Calculated properties

Compound & Space group & Case & Method & Remark & Result \\
\hline
ordered Ga0.5Al0.5N & P3m1 & - & G0W0 with spin-orbit coupling & - & computed band gap E_g 4.74 eV \\
Ag2BeSiS4 & Pc & (010) surface & r²SCAN & - & adsorption energy of intact CH4 (r²SCAN) -0.11 eV \\
C7H3O2N2Cl & P-1 & - & r2SCAN+rVV10 & - & ΔH_f 0.03 eV atom⁻¹ \\
TmPtSi & Pnma & - & r²SCAN & - & ħω_p (intraband, unscreened) 4.28 eV; smallest principal value of unscreened ħω_p 3.53 eV; lowest-energy plasmon 17.06 eV; solar absorptance of an opaque sample 48 %; daylight transmittance of a 10 nm film 34 %; bandwidth of hyperbolic dispersion 0.00 eV \\
Cs2CoPu3O12 & R-3m & - & r²SCAN & - & Co-site μ_spin magnitude (incl. SOC) 2.40 μB; Pu-site μ_spin magnitude (incl. SOC) 1.36 μB; total spin moment (SOC included) 6.77 μB per formula unit \\
V4SiSe4S4 & F-43m & (210) surface, ending in Se (out of VSe) over S (out of SeS2), V, SeS (out of SeS2), V (out of VSe) and Si & r²SCAN & - & mean tensile surface stress (τ_11 + τ_22)/2 0.7 N/m \\
Na3Ba3AsP2 & P-62m & - & r2SCAN+rVV10 & - & electric field gradient V_zz at Na -0.49 ×10²¹ V/m²; sodium electric field gradient (EFG) asymmetry parameter 0.09; magnitude of the Na quadrupole coupling constant 1.23 MHz; frequency of the uppermost Na NQR line 0.615 MHz; electric field gradient V_zz at Ba 12.3 ×10²¹ V/m²; barium electric field gradient (EFG) asymmetry parameter 0.08 \\
KNiVS4 & P4_2/mnm & - & r2SCAN+rVV10 & - & magnetic moment 0.00 μB per atom \\
K14ZnGe16 & Pmn2_1 & - & r²SCAN & - & E above hull 4 meV/atom; cohesion energy 2.70 eV atom⁻¹; ρ 2.94 g/cm³ \\
MgRh5 & P-62m & +1% biaxial strain in the (0001) plane & HSE06 & - & volume 14.0 Å³ per atom \\
LaTiAsO & P4/nmm & - & r²SCAN & - & bandwidth of hyperbolic dispersion 0.49 eV; average interband ε₂ between 800 and 2500 nm 4.5 \\
K2Ag2CaCl6 & C2/m & - & r2SCAN+rVV10 & - & electric field gradient V_zz at K -0.56 ×10²¹ V/m²; potassium electric field gradient (EFG) asymmetry parameter 0.43; magnitude of the K quadrupole coupling constant 0.816 MHz; frequency of the uppermost K NQR line 0.420 MHz; electric field gradient V_zz at Ag 13.1 ×10²¹ V/m²; silver electric field gradient (EFG) asymmetry parameter 0.62 \\
Sr2AgHg2(AsO4)3 & I4_1/acd & - & r²SCAN & - & bulk modulus K 94 GPa \\
SrCaMgTeO6 & Cm & - & r2SCAN+D3(BJ)-ATM & doubtful & hole eff. mass (directional harmonic avg.) 1.820 m_0 \\
CoRuIr6 & P4/mmm & - & r²SCAN & - & g(E_F) 0.75 per eV per atom \\
Sc3IrZn8 & R3m & - & r²SCAN & - & shear modulus μ 64.7 GPa; Young's modulus E 161 GPa; Poisson's ratio σ 0.25; ρ 7.62 g/cm³; bulk modulus 105 GPa; universal anisotropy index (5G_V/G_R + K_V/K_R − 6) 0.04 \\
PtP2S6 & C2 & Pt vacancy (V_Pt), in the growth that favours it most & r2SCAN+rVV10 with HSE06 band edges & further charges may be stable & E_f(q = +2, E_F = E_VBM) 2.65 eV; E_f(q = 0, E_F = E_VBM) 2.50 eV; E_f(q = -1, E_F = E_VBM) 4.19 eV; E_f(q = -2, E_F = E_VBM) 5.45 eV; E_f(q = -3, E_F = E_VBM) 7.17 eV; E_f(q = -4, E_F = E_VBM) 9.09 eV \\
V2PtPdGa2 & P-6m2 & - & OFR2 & not the ground state; doubtful & volume 14.1 Å³ per atom \\
Ac2O3 & C2/m & (40-3) surface & PBEsol & - & valence band maximum below the vacuum level 4.37 eV \\
LiPbYS3 & C2/m & - & r²SCAN & - & electric field gradient V_zz at Y -0.85 ×10²¹ V/m²; yttrium electric field gradient (EFG) asymmetry parameter 0.69 \\
(100) Ba3GeO surface & I4/mcm & outermost layer Ba, subsurface BaGeO & r2SCAN+rVV10 & The ionisation energy lies outside the usual range, so it may be wrong & mean tensile surface stress (τ_11 + τ_22)/2 0.7 N/m \\
C12H12BrPS & P-1 & - & r2SCAN+rVV10 & - & E above hull 179 meV/atom; cohesion energy 4.78 eV atom⁻¹; ρ 1.66 g/cm³ \\
2H-WSe2 & P6_3/mmc & vacancy-P pair (V_W–P_Se) & r²SCAN & P_Se–v_W can rearrange into a lower defect & pair binding energy ((P_Se-V_W)⁻¹ from P_Se⁻¹ + V_W⁰, positive means attraction) 0.37 eV; pair binding energy ((P_Se-V_W)⁻² from P_Se⁻¹ + V_W⁻¹, positive means attraction) -0.11 eV \\
Ag2MgGaSe4 & I-4 & - & r2SCAN+rVV10 & - & elastic stiffness constant C11 65.8 GPa; elastic stiffness constant C12 56.2 GPa; elastic stiffness constant C13 51.8 GPa; elastic stiffness constant C33 58.5 GPa; elastic stiffness constant C44 12.8 GPa; elastic stiffness constant C66 19.3 GPa \\
(001) LiMgInMo3O12 surface & P-1 & outermost layer 3 O, subsurface In & r²SCAN & - & mean tensile surface stress (τ_11 + τ_22)/2 -0.2 N/m \\
Au(111) on SrHfO3(001) (orthorhombic perovskite structure) & - & - & r2SCAN+rVV10 with HSE06 band edges & - & E_c − E_F at the interface 2.82 eV \\
Ti4C3O & Cmmm & - & r²SCAN & - & bulk modulus K 257 GPa \\
Nb3Tc2 & P4/mmm & - & r²SCAN & - & ρ 9.60 g/cm³; ΔE vs. competing phases 16 meV/atom; cohesion energy 6.71 eV atom⁻¹; D(E_F) 0.47 per eV per atom \\
Hf2Ti4CN5 & P3m1 & - & PBEsol+DMFT & - & max. long-lived d moment (PM state) 0.108 μB; instantaneous d-shell moment (maximum over sites) 1.443 μB; effective mass enhancement 1.146 \\
RhSi(110)/KTaO3(110) & - & - & r2SCAN+rVV10 & this method failed a lab check: work of separation & W_sep 1.41 J/m² \\
PdS2(001) deposited on SrCN2(01-12) & - & - & r2SCAN+rVV10 with HSE06 band edges & - & valence-band edge of PdS2 above that of SrCN2 0.26 eV; conduction-band edge of PdS2 above that of SrCN2 -3.25 eV \\
RbNaNpBr6 & P-31c & - & r2SCAN+U & - & ΔH_f -1.78 eV atom⁻¹ \\